Simulation summary

- LiTaFeSn in F-43m, No. 216: PBEsol cell volume (16 atoms) 225.7 Å³
- Co5Te6 in R-3: LDA unit cell volume (hexagonal axes, 33 atoms) 598.9 Å³, volume per atom 18.15 Å³
- FeVF6 in Fm-3m: PET-OMat-S (machine-learned potential) (remark: not the ground state) unit cell volume (32 atoms) 483.4 Å³
- Laves phase KBi2: PBEsol volume of the unit cell 844.1 Å³, number of atoms in the cell 24
- MgZnSn2O6 in Cm: PBE unit cell volume 287.6 Å³, number of atoms in the cell 20
- Pb2MgSSe2 in Imm2, No. 44: HSE06 volume of the conventional unit cell 306.2 Å³, number of formula units Z 2
- Co3RhAs4S4 in R3: PBEsol conventional cell volume (hexagonal axes, 36 atoms) 518.0 Å³
- Na2TlRhCl6 in R3, No. 146: r2SCAN+rVV10 unit cell volume (hexagonal axes) 751.2 Å³, number of atoms in the cell 30
- HfZrN2 in Pmmn, No. 59: PBEsol unit cell volume 92.57 Å³, number of formula units Z 2
- NiCo2O4 in Imma, No. 74: r²SCAN unit-cell volume 264.6 Å³, number of atoms in the cell 28, volume per atom 9.450 Å³
- SrHg4 in Imma, No. 74: r²SCAN unit cell volume 537.4 Å³, number of formula units Z 4, volume per atom 26.87 Å³
- FeIrNi2 in Pmm2, No. 25: MACE-MPA-0 (machine-learned potential) conventional cell volume (Z = 2) 97.70 Å³, volume per atom 12.21 Å³
- Mg2Zn3Se5 in R3m: MACE-MPA-0 (machine-learned potential) unit cell volume (hexagonal axes) 753.4 Å³, number of atoms in the cell 30
- Ag2CoAl in Fm-3m: MACE-MPA-0 (machine-learned potential) volume of the unit cell 243.3 Å³, number of formula units Z 4
- TaCu5 in P-62m, No. 189: MACE-MPA-0 (machine-learned potential) unit-cell volume (6 atoms) 77.82 Å³, volume per atom 12.97 Å³
- LiTiIrSn in F-43m, No. 216: mBEEF unit cell volume (Z = 4) 241.3 Å³
- Nb2Ru3 in I4/mmm, No. 139: r²SCAN conventional cell volume (10 atoms) 156.5 Å³, volume per atom 15.65 Å³
- MnFe in Pmma, No. 51: PBEsol unit cell volume (4 atoms) 40.14 Å³, volume per atom 10.04 Å³
- Pb5CdSe3Te3 in P3m1: PET-MAD-S 1.6 (machine-learned potential) conventional cell volume (Z = 1) 373.0 Å³
- CaPb2IrO6 in P21/c, No. 14: r²SCAN cell volume 279.0 Å³, number of atoms in the cell 20
- NaAlSiO4 in I-4, No. 82: r²SCAN unit cell volume 185.7 Å³, number of formula units Z 2
- NbPtZn in P63/mmc, No. 194: r²SCAN cell volume (6 atoms) 91.62 Å³, volume per atom 15.27 Å³
- Na2TlBO3 in Pmmn: r²SCAN volume of the conventional unit cell 189.6 Å³, number of formula units Z 2, volume per atom 13.54 Å³
- TaZrTe2S2 in P2/m, No. 10: vdW-DF-cx unit cell volume 145.2 Å³, number of formula units Z 1